Computed values

We ran DFT-r2SCAN on MgAl3SiO6(BO3) (Pnma) and found that its C<sub>44</sub> is 122 GPa, its C<sub>55</sub> is 58.7 GPa and its C<sub>66</sub> is 68.1 GPa.

When Mg<sub>2</sub>AgSn<sub>2</sub> (Cmmm) is calculated with DFT-r2SCAN (remark: elastically unstable), the C<sub>11</sub> is 79.2 GPa, the C<sub>12</sub> is 53.8 GPa, the C<sub>13</sub> is 34.0 GPa, the C<sub>22</sub> is 75.8 GPa, the C<sub>23</sub> is 36.9 GPa and the C<sub>33</sub> is 83.6 GPa.

When Au<sub>4</sub>Sb (I4/m) is calculated with DFT-r2SCAN, the C<sub>11</sub> is 130 GPa, the C<sub>12</sub> is 116 GPa, the C<sub>13</sub> is 119 GPa, the C<sub>33</sub> is 140 GPa, the C<sub>44</sub> is 8.7 GPa and the C<sub>66</sub> is 8.8 GPa.

We ran r2SCAN+rVV10 on Sn<sub>5</sub>AsSe<sub>4</sub> (I4/m) and found that its C<sub>11</sub> is 115 GPa, its C<sub>12</sub> is 30.9 GPa, its C<sub>13</sub> is 20.8 GPa, its C<sub>33</sub> is 140 GPa, its C<sub>44</sub> is 14.2 GPa and its C<sub>66</sub> is 31.7 GPa.